Simulation summary

When SnGe₂SeTe₂ (P3m1, #156) is calculated with PET-MAD-S 1.6 (machine-learned potential), the volume of the unit cell is 169.7 Å³ and the number of atoms in the cell is 6.
We ran HSE06+D3(BJ) on IrTeBr (P3m1, #156) and found that its unit cell volume is 70.92 Å³ and its number of atoms in the cell is 3.
When LaZnIn (P63/mmc) is calculated with r²SCAN, the volume of the conventional unit cell is 156.6 Å³, the number of atoms in the cell is 6 and the volume per atom is 26.10 Å³.
We ran GFN1-xTB (tight binding) on AgCu₇ (P6̄m2, #187) and found that its unit-cell volume (8 atoms) is 116.8 Å³.
When Zr3Ti4N7 (C2/m) is calculated with PET-OMAD-S (machine-learned potential), the cell volume V (Z = 2) is 291.7 Å³ and the volume per atom is 10.42 Å³.
When Ge₂In₂STe₄ (Cm, #8) is calculated with MACE-MPA-0 (machine-learned potential), the cell volume V (Z = 2) is 553.6 Å³.
We ran GGA-PBEsol on Ga₂Cs₂As₂O (C2/m, #12) and found that its unit cell volume is 361.8 Å³ and its number of formula units Z is 2.
When EuLu2Se3 (P-3m1) is calculated with r²SCAN, the unit cell volume (Z = 1) is 143.3 Å³.
When AlZn₄Hf₅ (P4/mmm, #123) is calculated with WC, the conventional cell volume (Z = 1) is 175.8 Å³ and the volume per atom is 17.58 Å³.
We ran r²SCAN+rVV10 on Mg₂AsN₃ (Cmc2₁, #36) and found that its volume of the conventional unit cell is 285.6 Å³ and its number of formula units Z is 4.
When LaCsNF (R3m, #160) is calculated with CHGNet 0.3.0 (machine-learned potential), the unit-cell volume (hexagonal axes, 12 atoms) is 275.8 Å³ and the volume per atom is 22.98 Å³.
When AgYBa₂O₄ (P4/mmm, #123) is calculated with HSEsol, the unit cell volume (8 atoms) is 156.2 Å³.